{"compound": "hexagonal close-packed ruthenium", "method": "DFT-LDA", "volume of the conventional unit cell (2 atoms) [Å³]": 26.17}
{"compound": "K₃OI", "space_group": "Pm3̄m, cubic", "method": "SevenNet-0 (machine-learned potential)", "conventional cell volume (5 atoms) [Å³]": 153.8}
{"compound": "MoSe₂ (molybdenum diselenide)", "space_group": "R3̄m, rhombohedral", "method": "r²SCAN+rVV10", "volume of the unit cell (hexagonal axes) [Å³]": 367.8, "number of formula units Z": 6}
{"compound": "LiFeBr4", "space_group": "I-4", "method": "SCAN+rVV10", "remark": "doubtful: it relaxed to a cell whose proportions differ from the given one's by over 8%", "cell volume V [Å³]": 351.0, "number of atoms in the cell": 12}
{"compound": "Cd₄SeTe₃", "space_group": "Pmm2, orthorhombic", "method": "DFT (PBEsol)", "unit cell volume [Å³]": 261.8, "number of formula units Z": 1}
{"compound": "Y₄Te₃Se₂S₂", "space_group": "C2, monoclinic", "method": "DFT-LDA", "cell volume (Z = 2) [Å³]": 591.0}
{"compound": "LuYZrTa", "space_group": "Pmm2, orthorhombic", "method": "DFT (PBEsol)", "cell volume [Å³]": 94.12, "number of atoms in the cell": 4}
{"compound": "Fe₂RhI₈", "space_group": "Cm, monoclinic", "method": "r²SCAN+U+rVV10", "cell volume V (22 atoms) [Å³]": 799.3}
{"compound": "tetragonal CsAuBr₃ perovskite", "method": "BEEF-vdW", "unit cell volume (Z = 4) [Å³]": 776.4}
{"compound": "CdZnSi2P4", "space_group": "I-4", "method": "DFT (PBEsol)", "cell volume V [Å³]": 316.6, "number of formula units Z": 2}
{"compound": "Pb₂BiNbO₆", "space_group": "R3, rhombohedral", "method": "HSE06 hybrid DFT", "unit cell volume (hexagonal axes) [Å³]": 493.2, "number of formula units Z": 3}
{"compound": "Y2Co2Al2O9", "space_group": "Pbam", "method": "PBE+U", "cell volume V [Å³]": 369.6, "number of atoms in the cell": 30}
{"compound": "TiBeC", "space_group": "P63/mmc", "method": "r2SCAN meta-GGA", "cell volume V [Å³]": 51.78, "number of atoms in the cell": 6}
{"compound": "Mg₂TaPt₄Si₃", "space_group": "P4̄m2, tetragonal", "method": "r²SCAN+SOC", "unit cell volume [Å³]": 168.5, "number of formula units Z": 1, "volume per atom [Å³]": 16.85}
{"compound": "W₃Ru", "space_group": "P2/m, monoclinic", "method": "DFT (PBEsol)", "volume of the conventional unit cell [Å³]": 60.66, "number of atoms in the cell": 4}
{"compound": "IrPdSi₂", "space_group": "Pmm2, orthorhombic", "method": "PET-OMat-S (machine-learned potential)", "remark": "doubtful: it relaxed to a cell whose proportions differ from the given one's by over 8%", "volume of the conventional unit cell [Å³]": 56.65, "number of atoms in the cell": 4}
{"compound": "Na₂ScPSe₂S₂", "space_group": "P2/m, monoclinic", "method": "DFT (PBEsol)", "cell volume [Å³]": 164.0, "number of formula units Z": 1}
{"compound": "Ga₄NAs₃", "space_group": "Amm2, orthorhombic", "method": "WC", "volume of the unit cell [Å³]": 319.7, "number of formula units Z": 2}
{"compound": "La3GdO6", "space_group": "P3m1", "method": "r2SCAN meta-GGA", "unit-cell volume (10 atoms) [Å³]": 158.8}
{"compound": "Li₂ReBr₆", "space_group": "P3̄1m, trigonal", "method": "DFT-LDA", "remark": "not the ground state", "cell volume V (9 atoms) [Å³]": 209.6}
{"compound": "Sr₂Nb₃Ru₈Sn₅", "space_group": "I4/mmm, tetragonal", "method": "r²SCAN+rVV10", "unit cell volume [Å³]": 686.9, "number of formula units Z": 2}
{"compound": "PbSb2O6", "space_group": "P-31m", "method": "DFT-LDA", "unit cell volume (9 atoms) [Å³]": 131.5}
{"compound": "CoBiS4", "space_group": "C2/m", "method": "r²SCAN+rVV10", "cell volume (12 atoms) [Å³]": 240.0}
{"compound": "AuCuSn₈", "space_group": "C222, orthorhombic", "method": "DFT (PBE)", "unit cell volume [Å³]": 509.4, "number of formula units Z": 2}